Computed values

- Y₂AuCuSi₂ [No. 187], substitutional Pt impurity at the Cu site (Pt_Cu), 1 of 4 replaced: r2SCAN meta-GGA lattice constant a 4.196 Å, c-axis length 7.814 Å, mean dopant-site bond length (CN = 3) 2.472 Å, ΔV/V (per-atom volumes) 0.415 %